First-principles data

CrRh₂Ir₅ (#139) / DFT (r2SCAN) / Curie temperature T_C 581 K / mean-field ordering temperature 734 K / Curie-Weiss temperature θ_CW 734 K / spin wave (SW) bandwidth W_SW 249 meV
Sc10Al3Sb3 (P-62m) / DFT (r2SCAN) / Curie temperature T_C 18 K / mean-field ordering temperature 27 K / Curie-Weiss temperature θ_CW 27 K / spin wave (SW) bandwidth W_SW 78 meV
Y12Co6Bi (Im-3) / DFT (r2SCAN) / Curie temperature T_C 199 K / mean-field ordering temperature 342 K / Curie-Weiss temperature θ_CW 342 K
Na₃Bi₂CrSe₆ (#12) / r2SCAN+rVV10 / Curie temperature T_C 6.8 K / mean-field ordering temperature 9.5 K / Curie-Weiss temperature θ_CW 9.5 K / spin wave (SW) bandwidth W_SW 2.9 meV / spin wave stiffness parameter D_sw 11 meV Å² / exchange constant A 0.05 pJ/m
LiSr₃MoO₆ (#15) / r2SCAN+U / Curie temperature T_C 9.1 K / mean-field ordering temperature 14 K / Curie-Weiss temperature θ_CW 14 K / spin wave (SW) bandwidth W_SW 16 meV / spin wave stiffness parameter D_sw 27 meV Å² / exchange constant A 0.07 pJ/m
ScCo₄Ge₂ (#136) / DFT (r2SCAN) / Curie temperature T_C 840 K / mean-field ordering temperature 1300 K / Curie-Weiss temperature θ_CW 1300 K / spin wave (SW) bandwidth W_SW 767 meV
LuVO₃ perovskite / r2SCAN+U / Curie temperature T_C 53 K / mean-field ordering temperature 71 K / Curie-Weiss temperature θ_CW 71 K / spin wave (SW) bandwidth W_SW 33 meV / spin wave stiffness parameter D_sw 49 meV Å² / exchange constant A 0.72 pJ/m [observed: Curie-Weiss temperature = -250 K]
Eu3Rh8B6 (Fmmm) / r2SCAN+U / Curie temperature T_C 67 K / mean-field ordering temperature 98 K / Curie-Weiss temperature θ_CW 97 K / spin wave (SW) bandwidth W_SW 12 meV
Ba₂ScIrO₆ (#225) / DFT (r2SCAN) / Curie temperature T_C 242 K / mean-field ordering temperature 328 K / Curie-Weiss temperature θ_CW 328 K / spin wave (SW) bandwidth W_SW 131 meV